Formula & Space group & Case & Method & Share of polar phonons in the pure crystal's scattering of holes at 900 K [%] & Rate at which polar phonons scatter holes in the pure crystal at 900 K [per ps] & Seebeck coefficient with 10¹⁹ holes per cm³ at 900 K by AMSET [μV/K] \\
\hline
triclinic Si2TeS & P1 & temperature: 900, bands: hse06, carriers: holes, doping: 19 & AMSET without the carriers' screening of phonons (r2SCAN's bands fitted to HSE06's, with spin-orbit coupling) & 84 & 159.8 & 545 \\